{"formula": "ZnSrOTe", "sg": "P63mc", "case": "(11-20) surface, 10.4-Å-thick slab", "xc": "SevenNet-0 (machine-learned potential)", "E_surf [J m⁻²]": 0.35}
{"formula": "Ir3Ba2O9", "sg": "I23", "xc": "r2SCAN meta-GGA", "⟨ωph⟩ [cm-1]": 343, "first-moment Debye temperature [K]": 658, "largest phonon band gap [cm-1]": 39, "ZPE [meV per atom]": 63.8, "specific heat cv at 298 K [kJ/(kg K)]": 0.271}